According to DFT (r2SCAN), Ti3ZnN [Cmcm, no. 63] has a shortest Ti–N distance of 2.06 angstrom and a shortest Ti–Zn distance of 2.68 angstrom.
At the r²SCAN+rVV10 level, C2H8NBr [P21/m, no. 11] shows a shortest H–N distance of 1.03 angstrom, a shortest C–H distance of 1.09 angstrom and a shortest H–Br distance of 2.31 angstrom.
At the r²SCAN+U+rVV10 level, Tl3Mn2GeCl9 [P-3m1, no. 164] shows a shortest Mn–Cl distance of 2.49 angstrom, a shortest Ge–Cl distance of 2.59 angstrom and a shortest Tl–Cl distance of 3.56 angstrom.
At the DFT (r2SCAN) level, SrPdAuAs2 [P4/nmm, no. 129] shows a shortest Pd–As distance of 2.48 angstrom, a shortest Au–As distance of 2.70 angstrom and a shortest Sr–As distance of 3.37 angstrom.
At the DFT (r2SCAN) level, Fe3Sn2S2 [R-3m, no. 166] shows a shortest Fe–S distance of 2.25 angstrom and a shortest Fe–Sn distance of 2.75 angstrom.
At the DFT (r2SCAN) level, Sc3MnGa3Si2 [P-62m, no. 189] shows a shortest Ga–Si distance of 2.55 angstrom, a shortest Mn–Ga distance of 2.58 angstrom and a shortest Sc–Mn distance of 2.78 angstrom.
At the DFT (r2SCAN) level, YPt7Ge2 [I4/mmm, no. 139] shows a shortest Pt–Ge distance of 2.50 angstrom and a shortest Y–Pt distance of 2.87 angstrom.
According to DFT (r2SCAN), Ti4Co7Sn6 [R-3m, no. 166] has a shortest Co–Sn distance of 2.51 angstrom and a shortest Ti–Co distance of 2.52 angstrom.
At the DFT (r2SCAN) level, ScZrS2 [R3m, no. 160] shows a shortest Sc–S distance of 2.58 angstrom and a shortest Zr–S distance of 2.62 angstrom.
At the r²SCAN+rVV10 level, NaC3H2O3N3·H2O [P-1, no. 2] shows a shortest O–H distance of 0.98 angstrom, a shortest N–H distance of 1.03 angstrom, a shortest C–O distance of 1.24 angstrom, a shortest C–N distance of 1.34 angstrom and a shortest Na–O distance of 2.30 angstrom.
According to DFT (r2SCAN), Ag2ZnF5 [Cmcm, no. 63] has a shortest Zn–F distance of 1.93 angstrom and a shortest Ag–F distance of 2.20 angstrom.
According to r²SCAN+rVV10, Rb3Ba2PaTe6 [C2/m, no. 12] has a shortest Pa–Te distance of 3.04 angstrom, a shortest Ba–Te distance of 3.46 angstrom and a shortest Rb–Te distance of 3.58 angstrom.
According to r²SCAN+U, Ca2CoSi2O7 [P-421m, no. 113] has a shortest Si–O distance of 1.60 angstrom, a shortest Co–O distance of 1.95 angstrom and a shortest Ca–O distance of 2.39 angstrom.
At the r²SCAN+rVV10 level, Cs2KMg2Br7 [I4/mmm, no. 139] shows a shortest Mg–Br distance of 2.63 angstrom, a shortest Cs–Br distance of 3.60 angstrom and a shortest K–Br distance of 3.67 angstrom.
At the DFT (r2SCAN) level, Y2RuZnC [P4/mmm, no. 123] shows a shortest Ru–C distance of 1.94 angstrom, a shortest Y–C distance of 2.48 angstrom and a shortest Y–Zn distance of 3.14 angstrom.
At the DFT (r2SCAN) level, CrNiRh [Imm2] shows a shortest Cr–Ni distance of 2.58 angstrom and a shortest Cr–Rh distance of 2.59 angstrom.